## orthorhombic YHfSnN₃ in No. 62
PET-MAD, harmonic, at constant volume, on a structure that the potential relaxed and DFT didn't results
harmonic phonon heat capacity at 298 K calculated with a machine-learned potential: 121.2 J/(mol K)